Cd4In6Sb12Te (space group I-43m, #217), temperature: 300, bands: hse06, carriers: electrons, doping: 19 / strained cells' levels (r2SCAN, without spin-orbit coupling) / electrons' deformation potential: 2.9 eV
HgAs2 (space group P-3m1, #164) / strained cells' levels (r2SCAN, without spin-orbit coupling) / electrons' deformation potential: 2.5 eV
BiInSe (space group Pnma, #62), temperature: 600, bands: hse06, carriers: electrons, doping: 19 / strained cells' levels (r2SCAN, without spin-orbit coupling) / electrons' deformation potential: 2.2 eV